{"formula": "monoclinic O5STe", "sg": "Cc", "xc": "r2SCAN+rVV10", "enthalpy of formation [eV/atom]": -1.2}
{"formula": "orthorhombic As2PdRb2", "sg": "Cmcm", "xc": "HSEsol", "enthalpy of formation [eV/atom]": -0.6}
{"formula": "CaPt5P", "sg": "P4/mmm", "xc": "r2SCAN", "enthalpy of formation [eV/atom]": -0.7}
{"formula": "monoclinic Cl4Cs2F2Ti", "sg": "C2/m", "xc": "r2SCAN+rVV10", "enthalpy of formation [eV/atom]": -2.7}
{"formula": "trigonal Cd2MgS3", "sg": "P3m1", "xc": "LDA", "enthalpy of formation [eV/atom]": -1.0}
{"formula": "trigonal IRhTe", "sg": "P3m1", "xc": "rev-vdW-DF2", "enthalpy of formation [eV/atom]": -0.3}
{"formula": "tetragonal CN2Nb2Zr", "sg": "I4/mmm", "xc": "r2SCAN+D3(BJ)+SOC", "enthalpy of formation [eV/atom]": -1.2}
{"formula": "rhombohedral CaHSi", "sg": "R-3m", "xc": "r2SCAN+rVV10", "enthalpy of formation [eV/atom]": -0.5}